r2SCAN+rVV10 with HSE06 band edges gives a Se vacancy (V_Se) in BaSe3 (#113) (site 4e at 0.19 0.69 0.48, in the growth that favours it most) (remark: further charges may be stable) a formation energy for EF in the middle of the band gap of 0.82 eV.
r2SCAN with HSE06 band edges gives a Mg atom occupying a Cu lattice site (Mg_Cu) in YCuOSe (#129) (in the growth that favours it most) (remark: further charges may be stable) a formation energy for EF in the middle of the band gap of 1.47 eV.
r2SCAN with HSE06 band edges predicts that Na on Zn's site in NaZnPO4 (P21/c) (in the growth that favours it most) (remark: further charges may be stable) has a formation energy for EF in the middle of the band gap of 0.55 eV.
r2SCAN with HSE06 band edges gives Fe on Zn's site in ZnAl2S4 (Fd-3m) (in the growth that favours it most) a formation energy for EF in the middle of the band gap of 0.00 eV.
r2SCAN with HSE06 band edges gives a Sr atom occupying an Ag lattice site (Sr_Ag) in 3R-AgAlO2 (in equilibrium with the phases into which the crystal would decompose) (remark: further charges may be stable) a formation energy for EF in the middle of the band gap of 3.58 eV.
r2SCAN with HSE06 band edges gives a N atom occupying a S lattice site (N_S) in HgZn2S3 (#43) (site 16b at 0.0 0.26 0.13, in the growth that favours it most) a formation energy for EF in the middle of the band gap of 3.51 eV.
r2SCAN with HSE06 band edges predicts that an O atom occupying an As lattice site (O_As) in CuAu-ordered GaAs0.5P0.5 (in the growth that favours it most) has a formation energy for EF in the middle of the band gap of 2.21 eV.
r2SCAN+rVV10 with HSE06 band edges predicts that a Te vacancy (V_Te) in ordered Sn0.5Ge0.5Te (#160) (site 3a at 0 0 0.78, in the growth that favours it most) (remark: further charges may be stable) has a formation energy for EF in the middle of the band gap of 1.89 eV.